{"formula": "monoclinic Ag3CuNi", "sg": "#8", "xc": "PBEsol+DMFT", "electronic heat capacity coefficient γ [mJ/(mol K²)]": 8.855}
{"formula": "monoclinic Ni4GeSi3", "sg": "#6", "xc": "r²SCAN", "energy above hull [meV/atom]": 23, "cohesive energy [eV/atom]": 4.97, "states at Fermi level [per eV per atom]": 0.26, "unenhanced Sommerfeld coefficient [mJ/(mol K²)]": 4.96, "density [g/cm³]": 6.64}
{"formula": "ZrPd4Al3", "sg": "R-3m", "xc": "r²SCAN", "energy above hull [meV/atom]": 68, "cohesive energy [eV/atom]": 4.93, "states at Fermi level [per eV per atom]": 0.52, "unenhanced Sommerfeld coefficient [mJ/(mol K²)]": 9.84, "density [g/cm³]": 7.95}
{"formula": "rhombohedral FeLa2MgSe3S3", "sg": "#146", "xc": "PBEsol+DMFT", "electronic heat capacity coefficient γ [mJ/(mol K²)]": 69.84}
{"formula": "tetragonal Rh3ScY2", "sg": "#123", "case": "(101) surface, slab thickness = 9.4 Å", "xc": "PBEsol+DMFT", "electronic heat capacity coefficient γ [mJ/(mol K²)]": 9.126}
{"formula": "monoclinic molybdenum diarsenide (MoAs2)", "sg": "#12", "xc": "GGA-PBEsol", "lowest optical phonon at the zone centre (negative if imaginary) [cm⁻¹]": 138.5, "mean linear thermal expansion coefficient at 300 K [10⁻⁶/K]": 7.831, "mean Grüneisen parameter at 300 K": 1.558, "heat capacity at constant pressure at 300 K [J/(mol K)]": 70.89, "entropy at 298.15 K [J/(mol K)]": 87.57}
{"formula": "eta-Hf3N2", "sg": "R-3m", "xc": "r²SCAN, harmonic, at constant volume", "harmonic heat capacity at 298 K by r2SCAN [J/(mol K)]": 103.5}
{"formula": "tetragonal Bi2EuCaCs2", "sg": "#115", "xc": "r²SCAN+rVV10", "vibrational entropy (50 K) [J/(mol K)]": 89.4, "vibrational entropy (100 K) [J/(mol K)]": 172.8, "vibrational entropy (200 K) [J/(mol K)]": 270.6, "vibrational entropy (298 K) [J/(mol K)]": 328.8, "vibrational entropy (600 K) [J/(mol K)]": 432.6, "vibrational entropy (1000 K) [J/(mol K)]": 508.8}